DFT results

HSE06 gives double perovskite La2NiRuO6 a unit-cell volume of 245.8 Å³, a number of atoms in the cell of 20 and a volume per atom of 12.29 Å³.
r²SCAN gives HfTi3Os4 (Im-3m, #229) a cell volume of 244.3 Å³ and a number of atoms in the cell of 16.
HSE06 gives Cu2SnBr3Cl3 (R3) a volume of the conventional unit cell (hexagonal axes, Z = 3) of 796.2 Å³ and a volume per atom of 29.49 Å³.
rev-vdW-DF2 gives BaMgAsF (P4/nmm) a unit cell volume (Z = 2) of 190.0 Å³ and a volume per atom of 23.75 Å³.
PBEsol predicts that Cd5HgS3Se3 (P3m1, #156) has a unit cell volume (12 atoms) of 317.8 Å³.
PBE+U predicts that Cs3MnNi2F9 (P63/mmc, #194) has a unit-cell volume (30 atoms) of 495.9 Å³.
MS-PBEl gives NbCo4Al (F-43m, #216) a unit-cell volume (Z = 4) of 284.5 Å³.
PBEsol gives In2Al2PSb3 (Pmm2, #25) a cell volume of 234.0 Å³ and a number of atoms in the cell of 8.
PET-OMat-S (machine-learned potential) predicts that BaCu2P2 (I4/mmm, #139) has a unit cell volume of 193.5 Å³ and a number of atoms in the cell of 10.
HSE06 predicts that Hf3ZrNi4Ga2Sb2 (C2, #5) has a cell volume of 421.8 Å³ and a number of formula units Z of 2.
PBE gives WO3 (Pm-3m) a cell volume of 55.80 Å³ and a number of formula units Z of 1.
r²SCAN predicts that Ti5W3B4N4 (Pmm2, #25) has a conventional cell volume (16 atoms) of 159.4 Å³.
EAM (force field) predicts that Zr3Pt (Pm-3n, #223) has a unit-cell volume (Z = 2) of 172.5 Å³.
PET-OMat-S (machine-learned potential) gives SnGe3Se3S (Amm2) a volume of the conventional unit cell of 382.2 Å³, a number of atoms in the cell of 16 and a volume per atom of 23.89 Å³.
r²SCAN predicts that YFe5Ge (P4/nmm) has a unit cell volume (Z = 2) of 208.6 Å³.
HSE06 predicts that MgMnBi2S4Cl2 (C2/m, #12) (remark: not the ground state) has a unit cell volume of 463.6 Å³ and a number of formula units Z of 2.
r²SCAN+rVV10 predicts that TiCCl4F4 (P-1) has a unit-cell volume of 398.0 Å³ and a number of formula units Z of 2.
PBEsol predicts that Ba3Sr2Ti5O15 (C2/m, #12) has a cell volume V (50 atoms) of 611.5 Å³.
PBEsol gives AgNi2In (P63/mmc, #194) a volume of the conventional unit cell of 118.6 Å³ and a number of atoms in the cell of 8.
r²SCAN predicts that Ti2NbCN2 (R3m, #160) has a conventional cell volume (hexagonal axes) of 362.5 Å³ and a number of atoms in the cell of 36.
EAM (force field) gives Co3PdNi2 (P3m1, #156) a volume of the conventional unit cell (Z = 1) of 71.01 Å³.
PET-OMAD-S (machine-learned potential) predicts that Sc4PdNi2Cu (R-3m) has a volume of the conventional unit cell (hexagonal axes) of 386.6 Å³, a number of atoms in the cell of 24 and a volume per atom of 16.11 Å³.
PBE predicts that Y2CoBiAs (P63/mmc) has a unit cell volume of 231.7 Å³ and a number of atoms in the cell of 10.
PET-OMat-S (machine-learned potential) predicts that InGaB2N4 (I-4) has a conventional cell volume of 146.3 Å³ and a number of atoms in the cell of 16.
PBE gives YGa2N3 (Cm, #8) a conventional cell volume of 337.2 Å³ and a number of atoms in the cell of 24.
r²SCAN+rVV10 predicts that Co2Al2S5 (P2/c, #13) has a cell volume V (Z = 2) of 331.7 Å³.
LDA predicts that Ge2Sn (P-3m1, #164) has a cell volume (Z = 2) of 153.1 Å³.
r²SCAN gives Ta3Nb6Mo (P21/m, #11) a unit cell volume of 355.0 Å³, a number of formula units Z of 2 and a volume per atom of 17.75 Å³.
PBEsol predicts that Sr2CoVO6 (Fm-3m, #225) has a unit cell volume of 428.2 Å³ and a number of formula units Z of 4.
r²SCAN+U predicts that Cs2Cr2OF5 (Fmm2, #42) has a unit cell volume (Z = 4) of 654.8 Å³.
PBE+U predicts that Sr3FeTa2O9 (C2, #5) has a unit cell volume (Z = 2) of 403.2 Å³.
r²SCAN predicts that Pd2In3 (P-3m1, #164) has a unit cell volume of 99.95 Å³ and a number of formula units Z of 1.